Computed values

[PET-OMat-S (machine-learned potential)] MnFePt2 in I-4m2: volume of the conventional unit cell = 115.6 Å³, number of atoms in the cell = 8
[PET-OMAD-S (machine-learned potential)] BaMgAg2V2O8 in P-3, no. 147: volume of the unit cell (Z = 1) = 186.8 Å³, volume per atom = 13.34 Å³
[DFT (r2SCAN)] Mg2Pd3Sn2 in R3m, no. 160: volume of the unit cell (hexagonal axes) = 386.5 Å³, number of atoms in the cell = 21, volume per atom = 18.41 Å³
[DFT (r2SCAN)] ZrBeB in I41md, no. 109: volume of the unit cell = 140.9 Å³, number of atoms in the cell = 12, volume per atom = 11.74 Å³
[hybrid DFT (HSE06)] BaPb3Ti4O12 in I4mm: unit-cell volume (Z = 2) = 547.2 Å³
[DFT (r2SCAN)] CuWO3F2 in Cc, no. 9: cell volume V = 355.6 Å³, number of formula units Z = 4
[optB86b-vdW] PbS3 in P21/m: cell volume V = 202.2 Å³, number of atoms in the cell = 8
[DFT (PBE)] Nb4IrB4 in C2/m, no. 12: cell volume = 213.5 Å³, number of atoms in the cell = 18
[DFT (r2SCAN)] NiAs-type TiS: volume of the unit cell (4 atoms) = 59.45 Å³, volume per atom = 14.86 Å³
[PET-OMat-S (machine-learned potential)] CoGe2 in P42/mnm, no. 136: cell volume V = 102.2 Å³, number of atoms in the cell = 6
[hybrid DFT (HSE06)] MgCdSSe in P63mc: cell volume (8 atoms) = 206.5 Å³, volume per atom = 25.81 Å³
[DFT (LDA)] BeZn3S4 in P3m1, no. 156: unit cell volume (8 atoms) = 138.9 Å³
[hybrid DFT (HSE06)] K2SrCd2Te4 in C2/m: unit cell volume (Z = 2) = 669.4 Å³
[PET-MAD-S 1.6 (machine-learned potential)] δ-MoN in P63mc, no. 186: volume of the conventional unit cell (Z = 8) = 160.9 Å³, volume per atom = 10.06 Å³
[PET-OMat-S (machine-learned potential)] MoW2C in Cmcm, no. 63: volume of the unit cell (16 atoms) = 209.4 Å³, volume per atom = 13.09 Å³
[DFT (r2SCAN)] Na2ScRuO6 in I4/mmm, no. 139: volume of the conventional unit cell (Z = 2) = 241.2 Å³
[vdW-DF2] PtCu3 in I4/mmm, no. 139: unit-cell volume (16 atoms) = 228.8 Å³
[PET-MAD-S 1.6 (machine-learned potential)] HfZr3C4 in I4/mmm, no. 139: unit-cell volume = 208.1 Å³, number of formula units Z = 2
[DFT (r2SCAN)] MgFe6P4 in P-6m2: conventional cell volume = 132.1 Å³, number of formula units Z = 1
[r2SCAN+U] Na3LiCuTeO6 in C2, no. 5: unit cell volume (Z = 2) = 261.8 Å³
[r2SCAN+rVV10] PdTeI2 in P21/m, no. 11: unit-cell volume (8 atoms) = 245.8 Å³
[r2SCAN+rVV10] Rb2CuZnAlTe4 in I222, no. 23: conventional cell volume (Z = 4) = 1124 Å³
[PET-MAD-S 1.6 (machine-learned potential)] Na2BrF in P4/mmm, no. 123: unit cell volume (Z = 1) = 82.17 Å³
[DFT (PBEsol)] Fe2Co3 in R-3m, no. 166: volume of the conventional unit cell (hexagonal axes, 15 atoms) = 162.4 Å³, volume per atom = 10.83 Å³